BaCu₈Mg₂V₆O₂₆ (Pm) was studied in r2SCAN, where its conduction-band effective mass equals 22.00 mₑ.

Within r2SCAN, Mg₃TaPt₁₂ (P4/mmm) is found to have an imaginary part of the interband dielectric function at 0.5 eV of 52, an imaginary part of the interband dielectric function at 0.75 eV of 43, an imaginary part of the interband dielectric function at 1 eV of 41, an imaginary part of the interband dielectric function at 1.25 eV of 35, an imaginary part of the interband dielectric function at 1.5 eV of 30 and an imaginary part of the interband dielectric function at 2 eV of 40.